First-principles data

Formula; Space group; Theory; Result
C₁₄H₂₀N₄S; P2₁; r²SCAN+rVV10; "avg. Bader vol. (C) 8.9 Å^3; avg. Bader vol. (H) 6.5 Å^3; avg. Bader vol. (N) 12.5 Å^3; avg. Bader vol. (S) 32.3 Å^3"
Cu₂Zn; Cmcm; r²SCAN; "avg. Bader vol. (Cu) 12.1 Å^3; avg. Bader vol. (Zn) 11.9 Å^3"
Bi₂NiTiO₆; P2₁/c; r²SCAN+U; "avg. Bader vol. (Bi) 16.4 Å^3; avg. Bader vol. (Ni) 8.7 Å^3; avg. Bader vol. (Ti) 6.8 Å^3; avg. Bader vol. (O) 12.0 Å^3"
Hf₆MnIr₅; Immm; r²SCAN; "avg. Bader vol. (Hf) 12.6 Å^3; avg. Bader vol. (Mn) 15.5 Å^3; avg. Bader vol. (Ir) 23.1 Å^3"
KCe2NbO6; C2/m; r²SCAN+U; "avg. Bader vol. (K) 17.9 Å^3; avg. Bader vol. (Ce) 17.9 Å^3; avg. Bader vol. (Nb) 10.4 Å^3; avg. Bader vol. (O) 15.0 Å^3"
Y5Al4; C2/m; r²SCAN; "avg. Bader vol. (Y) 19.7 Å^3; avg. Bader vol. (Al) 34.4 Å^3"
TaMoS₄; Pm; r²SCAN+rVV10; "avg. Bader vol. (Ta) 12.1 Å^3; avg. Bader vol. (Mo) 12.9 Å^3; avg. Bader vol. (S) 21.8 Å^3"
CaAlC; R-3m; r²SCAN+rVV10; "avg. Bader vol. (Ca) 16.6 Å^3; avg. Bader vol. (Al) 4.9 Å^3; avg. Bader vol. (C) 22.2 Å^3"